crystal & space group & method & mass that the first step takes up as Al [%] \\
\hline
Ni2TaAl & Fm-3m & r2SCAN & 4.1 \\